First-principles data

C3H [R-3m, #166]
functional: diffusion Monte Carlo on cohesion (with LDA's fixed nodes, against r2SCAN+rVV10)
DMC correction to the cohesive energy: -0.01 eV atom⁻¹

BaSrAu4Ag2Zn4 [C2/m, #12]
functional: HSE06
N(E) within ~0.4 eV of E_F: 0.310 states/eV per atom
enthalpy of mixing ΔH_mix from the P-3m1 end members SrAu2AgZn2 and BaAu2AgZn2: 3.979 meV/atom

WRhPt [Imm2, #44]
functional: r2SCAN
wavelength of the reflectance dip: 670 nm
R at the reflectance dip: 59 %

Pd8CuAgIn6 [I4/mmm]
functional: SevenNet-l3i5 (machine-learned potential)
remark: without LO-TO splitting
highest optical phonon frequency at Γ: 174 cm^-1